Computed values

Crystal	Space group	Method	Energy of the lowest-lying direct excitonic state at the G₀W₀+BSE level [eV]	Calculated E_b of the optical-gap exciton [eV]
AlFO3Sr2	P4/nmm	G0W0 with the Bethe-Salpeter equation (from r2SCAN)	6.54	0.57